{"formula": "CuFeRhS₄", "sg": "P4₁22", "xc": "r2SCAN meta-GGA", "net magnetic moment [μB per atom]": 0.00}
{"formula": "KCu₂(SeO₄)₂(OH)₂", "sg": "C2/m", "xc": "r2SCAN meta-GGA", "net magnetic moment [μB per atom]": 0.00}